Computed values

DFT (r2SCAN) predicts that the O–Au complex (O_i–Au_Si) in Si has a complex binding energy (positive means attraction) for Au_Si^{+} + O_i^{0} → (Au_Si-O_i)^{+} of 0.55 eV, a complex binding energy (positive means attraction) for Au_Si^{0} + O_i^{0} → (Au_Si-O_i)^{0} of 0.49 eV and a complex binding energy (positive means attraction) for Au_Si^{-} + O_i^{0} → (Au_Si-O_i)^{-} of 0.47 eV.
PBE0 predicts that a vacancy of O next to a vacancy of O in wurtzite BeO (P63mc) has a complex binding energy (positive means attraction) for V_O^{+} + V_O^{+} → (V_O-V_O)^{2+} of 0.15 eV, a complex binding energy (positive means attraction) for V_O^{0} + V_O^{+} → (V_O-V_O)^{+} of 0.23 eV, a complex binding energy (positive means attraction) for V_O^{0} + V_O^{0} → (V_O-V_O)^{0} of 0.16 eV, a complex binding energy (positive means attraction) for V_O^{-} + V_O^{0} → (V_O-V_O)^{-} of 0.92 eV and a complex binding energy (positive means attraction) for V_O^{2-} + V_O^{0} → (V_O-V_O)^{2-} of 1.22 eV.
hybrid DFT (HSE06) predicts that the Ga–Ag complex (Ga_Zn–Ag_Zn) in zinc oxide ZnO has a complex binding energy (positive means attraction) for p-type limit, E_F = E_v of -0.08 eV, a complex binding energy (positive means attraction) for E_F = E_v + E_g/2 of 0.56 eV, a complex binding energy (positive means attraction) for n-type limit, E_F = E_c of 0.56 eV and a complex binding energy (positive means attraction) for neutral pair from neutral constituents of 1.95 eV.
hybrid DFT (HSE06) gives As on Ga's site next to N on As's site in zinc-blende GaAs (F-43m) a complex binding energy (positive means attraction) for As_Ga^{0} + N_As^{0} → (As_Ga-N_As)^{0} of 1.02 eV.
hybrid DFT (HSE06) predicts that the P–N complex (P_Te–N_Te) in zinc telluride ZnTe (remark: the host may rearrange around N_Te–P_Te(+2)) has a complex binding energy (positive means attraction) for p-type limit, E_F = E_v of 1.04 eV.
hybrid DFT (HSE06) predicts that the Si–P complex (Si_N–P_Si) in beta-Si3N4 (remark: P_Si–Si_N(+2) can rearrange into a lower defect; the host may rearrange around P_Si–Si_N(+2); P_Si–Si_N can rearrange into a lower defect) has a complex binding energy (positive means attraction) for p-type limit, E_F = E_v of 0.16 eV.
DFT (r2SCAN) gives the vacancy–P complex (V_Si–P_Si) in 4H-SiC (P6_3mc) (remark: P_Si–v_Si(+1) can rearrange into a lower defect; P_Si–v_Si can rearrange into a lower defect; v_Si can rearrange into a lower defect) a complex binding energy (positive means attraction) for P_Si^{+} + V_Si^{0} → (P_Si-V_Si)^{+} of 0.12 eV.
hybrid DFT (HSE06) gives the vacancy–Be complex (V_O–Be_Ga) in beta-Ga2O3 a complex binding energy (positive means attraction) for Be_Ga^{-} + V_O^{2+} → (Be_Ga-V_O)^{+} of 1.87 eV and a complex binding energy (positive means attraction) for Be_Ga^{-} + V_O^{0} → (Be_Ga-V_O)^{-} of 0.25 eV.